First-principles data

Formula, Symmetry, Method, Remark, Result
hexagonal Ga₂NiZr₆, "P-62m, No. 189", r²SCAN, -, elastic constant C11 191 GPa; elastic constant C12 75.7 GPa; elastic constant C13 77.9 GPa; elastic constant C33 179 GPa; elastic constant C44 52.6 GPa
orthorhombic CsBrF₄, "Immm, No. 71", r²SCAN, -, elastic constant C11 24.6 GPa; elastic constant C12 8.6 GPa; elastic constant C13 11.3 GPa; elastic constant C22 31.1 GPa; elastic constant C23 22.0 GPa; elastic constant C33 48.4 GPa
triclinic C₁₂H₈O₃S, "P-1, No. 2", r2SCAN+rVV10, -, elastic constant C45 0.1 GPa; elastic constant C46 -0.7 GPa; elastic constant C56 -0.1 GPa
monoclinic MnP₂S₆, "C2, No. 5", r2SCAN+rVV10 and HSE06, -, elastic constant C11 93.4 GPa; elastic constant C12 23.3 GPa; elastic constant C13 3.1 GPa; elastic constant C22 93.4 GPa; elastic constant C23 3.8 GPa; elastic constant C33 33.8 GPa
monoclinic La₆Si₂AsTe₃, "C2/m, No. 12", r2SCAN+rVV10, -, elastic constant C46 -9.0 GPa
tetragonal NiMg₄, "I4/m, No. 87", r²SCAN, -, elastic constant C11 87.2 GPa; elastic constant C12 18.1 GPa; elastic constant C13 38.8 GPa; elastic constant C33 102 GPa; elastic constant C44 54.2 GPa; elastic constant C66 32.4 GPa
triclinic C₈H₈N₄S, "P-1, No. 2", r2SCAN+rVV10, -, elastic constant C45 -1.4 GPa; elastic constant C46 1.8 GPa; elastic constant C56 -2.0 GPa
orthorhombic Al₃La₂Si, "Pmm2, No. 25", r²SCAN, -, elastic constant C44 59.2 GPa; elastic constant C55 63.0 GPa; elastic constant C66 60.0 GPa
monoclinic NiMgY, "C2/m, No. 12", r²SCAN, -, elastic constant C11 85.9 GPa; elastic constant C12 56.6 GPa; elastic constant C13 44.8 GPa; elastic constant C22 85.8 GPa; elastic constant C23 63.6 GPa; elastic constant C33 81.2 GPa
Zr7O11N2, P1, r²SCAN, -, elastic constant C11 394 GPa; elastic constant C12 112 GPa; elastic constant C13 127 GPa; elastic constant C22 404 GPa; elastic constant C23 103 GPa; elastic constant C33 368 GPa
perovskite VKF₃, "Pm-3m, No. 221", r2SCAN+U, -, elastic constant C11 170 GPa; elastic constant C12 28.3 GPa; elastic constant C44 23.9 GPa
tetragonal Ni₂Mg₂La, "I4/mmm, No. 139", r²SCAN, -, elastic constant C11 89.5 GPa; elastic constant C12 52.4 GPa; elastic constant C13 53.3 GPa; elastic constant C33 111 GPa; elastic constant C44 14.9 GPa; elastic constant C66 26.9 GPa
Na5PuO6, C2/m, r²SCAN, -, elastic constant C11 114 GPa; elastic constant C12 37.1 GPa; elastic constant C13 29.5 GPa; elastic constant C22 123 GPa; elastic constant C23 26.1 GPa; elastic constant C33 122 GPa
cubic ZnPtPdSc, "F-43m, No. 216", r²SCAN, elastically unstable, elastic constant C11 140 GPa; elastic constant C12 155 GPa; elastic constant C44 61.5 GPa
orthorhombic C₁₂H₈Cl₂N₄Ni, "Fdd2, No. 43", r2SCAN+rVV10, -, elastic constant C11 26.2 GPa; elastic constant C12 14.9 GPa; elastic constant C13 4.4 GPa; elastic constant C22 45.7 GPa; elastic constant C23 7.8 GPa; elastic constant C33 36.0 GPa
monoclinic Ni₂Ca₃Ge₄, "C2/m, No. 12", r²SCAN, -, elastic constant C11 98.6 GPa; elastic constant C12 50.2 GPa; elastic constant C13 42.1 GPa; elastic constant C22 152 GPa; elastic constant C23 30.5 GPa; elastic constant C33 127 GPa
tetragonal Pt₂YCa₂, "P4/mbm, No. 127", r²SCAN, -, elastic constant C11 113 GPa; elastic constant C12 69.2 GPa; elastic constant C13 49.8 GPa; elastic constant C33 82.5 GPa; elastic constant C44 33.4 GPa; elastic constant C66 32.1 GPa
VFeCoSi, F-43m, r²SCAN, -, elastic constant C11 339 GPa; elastic constant C12 193 GPa; elastic constant C44 153 GPa
C13H15N3O2S, P-1, r2SCAN+rVV10, -, elastic constant C24 3.7 GPa; elastic constant C25 3.1 GPa; elastic constant C26 3.0 GPa; elastic constant C34 2.7 GPa; elastic constant C35 2.4 GPa; elastic constant C36 -0.4 GPa
monoclinic GeP, -, r2SCAN+rVV10, -, elastic constant C44 27.7 GPa; elastic constant C55 24.0 GPa; elastic constant C66 40.8 GPa; elastic constant C15 21.1 GPa; elastic constant C25 10.9 GPa; elastic constant C35 23.4 GPa
tetragonal Ag₄Mg₄Ba₅, "I4/m, No. 87", r²SCAN, -, elastic constant C16 1.4 GPa
orthorhombic Rh₄ZrHf₂Si₄, "Immm, No. 71", r²SCAN, -, elastic constant C44 97.5 GPa; elastic constant C55 104 GPa; elastic constant C66 122 GPa
trigonal Rh₃NbMg₂, "P-3m1, No. 164", r²SCAN, -, elastic constant C11 285 GPa; elastic constant C12 124 GPa; elastic constant C13 108 GPa; elastic constant C33 278 GPa; elastic constant C44 79.5 GPa; elastic constant C14 5.1 GPa
C10H10CdCl4N2, C2/c, r2SCAN+rVV10, -, elastic constant C11 40.1 GPa; elastic constant C12 16.3 GPa; elastic constant C13 31.9 GPa; elastic constant C22 53.1 GPa; elastic constant C23 16.4 GPa; elastic constant C33 47.1 GPa
monoclinic Au₈AgMn₂, "C2/m, No. 12", r²SCAN, -, elastic constant C46 3.5 GPa
monoclinic La₆As₃PSe₂, "C2/m, No. 12", r2SCAN+rVV10, -, elastic constant C46 -10.3 GPa
C20H18F4N2NiO6, P-1, r2SCAN+rVV10, -, elastic constant C45 -7.5 GPa; elastic constant C46 -7.8 GPa; elastic constant C56 5.9 GPa
ScTiAu6, Pmm2, r²SCAN, -, elastic constant C44 56.7 GPa; elastic constant C55 43.0 GPa; elastic constant C66 32.5 GPa
Ag2In2Te3S, C2, r2SCAN+rVV10 and r2SCAN, -, elastic constant C11 64.2 GPa; elastic constant C12 40.7 GPa; elastic constant C13 32.2 GPa; elastic constant C22 59.1 GPa; elastic constant C23 41.3 GPa; elastic constant C33 59.5 GPa
orthorhombic GaMg₂Ba, "Cmcm, No. 63", r²SCAN, -, elastic constant C11 65.8 GPa; elastic constant C12 20.0 GPa; elastic constant C13 20.8 GPa; elastic constant C22 48.1 GPa; elastic constant C23 9.6 GPa; elastic constant C33 56.1 GPa
triclinic C₆H₁₂FeN₈O₈, "P-1, No. 2", r2SCAN+rVV10, -, elastic constant C45 3.4 GPa; elastic constant C46 0.1 GPa; elastic constant C56 0.9 GPa
tetragonal Pd₅Hf₃, "P4/mmm, No. 123", r²SCAN, -, elastic constant C11 220 GPa; elastic constant C12 168 GPa; elastic constant C13 123 GPa; elastic constant C33 275 GPa; elastic constant C44 55.0 GPa; elastic constant C66 98.0 GPa